First-principles data

the Mg-Ag-Pd-Al compound Mg2Ag3PdAl4 (P1) was studied in PBEsol, where its volume of the unit cell equals 168.5 Å³ and its number of atoms in the cell equals 10.
CdLi2GeSe2Te2 (Aem2) was studied in PBEsol, where its volume of the unit cell equals 877.8 Å³ and its number of formula units Z equals 4.
ZrW2MoSi8 (Pmmm) was studied in PET-OMat-S (machine-learned potential), where its volume of the unit cell (12 atoms) equals 171.7 Å³ and its volume per atom equals 14.30 Å³.
gallium monophosphide (P42/mnm) was studied in PBEsol, where its volume of the unit cell equals 169.9 Å³, its number of formula units Z equals 4 and its volume per atom equals 21.24 Å³.
BeCO3·H2O (Cc) was studied in HSE06, where its volume of the unit cell (Z = 4) equals 293.4 Å³ and its volume per atom equals 9.170 Å³.
Within PBEsol, TiCs2ClBr5 (I4mm) is found to have a volume of the unit cell (Z = 2) of 589.6 Å³.
Within r2SCAN+SOC, the Cu-Zn compound Cu3Zn (P4/mmm) is found to have a volume of the unit cell of 47.77 Å³, a number of formula units Z of 1 and a volume per atom of 11.94 Å³.
perovskite KNiF3 (Pm-3m) was studied in B3LYP, where its volume of the unit cell (Z = 1) equals 66.75 Å³.
Within PBEsol, LaB2O4Cl (P-1) is found to have a volume of the unit cell of 212.4 Å³ and a number of formula units Z of 2.
Within HSE06, Pb3Mg3Se5Te (P3m1) is found to have a volume of the unit cell (Z = 1) of 397.5 Å³ and a volume per atom of 33.13 Å³.
Within r2SCAN, dinickel nitride (Pbcn) is found to have a volume of the unit cell (Z = 4) of 112.3 Å³ and a volume per atom of 9.362 Å³.
the Mn-Fe-Sn compound Mn2FeSn (P4/mmm) was studied in rMS-RPBEl (remark: doubtful), where its volume of the unit cell (4 atoms) equals 57.92 Å³.
Co4Sc2BCSi2 (Amm2) was studied in PBEsol, where its volume of the unit cell (20 atoms) equals 223.4 Å³ and its volume per atom equals 11.17 Å³.
Within CHGNet 0.3.0 (machine-learned potential), YCuGe (yttrium copper germanide) (P-6m2) is found to have a volume of the unit cell (Z = 1) of 58.28 Å³.
Within r2SCAN, the Hf-Pt-Ni-In compound HfPtNiIn (F-43m) is found to have a volume of the unit cell (Z = 4) of 265.5 Å³.
Ca4GeTe2 (I-42d) was studied in r2SCAN+rVV10, where its volume of the unit cell equals 807.5 Å³ and its number of atoms in the cell equals 28.